DFT results

Task: estimate the r2SCAN + SOC result for C9H11NO5S (P21).
Answer: spin splitting of the valence band 0.00 meV and spin splitting ΔCB 0.00 meV

Q: What does r2SCAN + SOC give for C₃H₆LiO₇P (P1̄, No. 2)?
A: The spin splitting of the valence band is 0.00 meV, the spin-splitting coefficient αVB is 0.00 eV Å, the spin splitting ΔCB is 0.00 meV and the k-linear conduction-band spin-splitting coefficient is 0.00 eV Å.